{"compound": "LiAlSe2 (lithium aluminum selenide)", "space_group": "Pna2_1", "method": "r²SCAN+rVV10", "shear modulus of elasticity [GPa]": 19, "Young's modulus [GPa]": 51}
{"compound": "IrNa2H5", "space_group": "Pnma", "method": "r²SCAN", "mean net atomic charge of Na from Bader analysis [e]": 0.86, "mean net atomic charge of Ir from Bader analysis [e]": 0.09, "mean net atomic charge of H from Bader analysis [e]": -0.36}
{"compound": "Cr2Sr3O8", "space_group": "P1", "method": "HSE06", "calculated minimum direct energy gap [eV]": 2.34}
{"compound": "BaZn2Sb2", "space_group": "Pnma", "system": "electrons", "method": "HSE06 + spin-orbit coupling", "max. power factor/τ (T = 300 K) [×10¹⁰ W/(m K² s)]": 4.0, "max. power factor/τ (T = 600 K) [×10¹⁰ W/(m K² s)]": 12, "max. power factor/τ (T = 900 K) [×10¹⁰ W/(m K² s)]": 23}